NbIr3 (Pm-3m), +3% uniaxial strain along [110]
functional: HSE06 hybrid DFT
lowest optical phonon at the zone centre (negative if imaginary): 115.7 cm⁻¹

Ti$_{2}$CrCoPt$_{2}$Al$_{2}$ (Pmmm)
functional: DFT (PBEsol)
volume: 14 Å³/atom

BeZnSn$_{2}$As$_{4}$ (I$\bar{4}$), tin on the zinc site
functional: r2SCAN with HSE06 band edges
remark: further charges may be stable
unpaired electrons (charge +2): 0.00
unpaired electrons (charge +1): 1

Tl$_{6}$MgBr$_{8}$ (Fm$\bar{3}$m)
functional: r2SCAN+rVV10
computed band gap: 2.6 eV